Simulation summary

Q: What does r²SCAN give for Ce<sub>4</sub>UN<sub>5</sub> (space group #139)?
A: The cell volume per atom is 16.0 Å^3/atom.

Q: What does GGA-PBEsol give for Sr<sub>3</sub>Fe<sub>4</sub>O<sub>9</sub> (space group #6)?
A: The cell volume per atom is 13.8 Å^3/atom.

Q: What does r²SCAN give for Sc<sub>3</sub>Co<sub>2</sub>Sn<sub>4</sub> (space group #12)?
A: The cell volume per atom is 20.4 Å^3/atom.

Task: estimate the r²SCAN result for V<sub>3</sub>Mo<sub>3</sub>Si<sub>2</sub> (space group #155).
Answer: cell volume per atom 13.6 Å^3/atom

Q: What does BEEF-vdW give for Ca<sub>2</sub>Pd<sub>3</sub>RhGe<sub>2</sub>P<sub>2</sub> (space group #5)?
A: The cell volume per atom is 18.1 Å^3/atom.

Task: estimate the GGA-PBEsol result for Nb<sub>6</sub>NiAg (space group #200).
Answer: cell volume per atom 16.6 Å^3/atom

Q: What does r²SCAN give for Ag<sub>5</sub>In (space group #155)?
A: The cell volume per atom is 18.0 Å^3/atom.

Q: What does r²SCAN give for Mg<sub>5</sub>Sn<sub>4</sub>Bi (space group #123)?
A: The cell volume per atom is 24.1 Å^3/atom.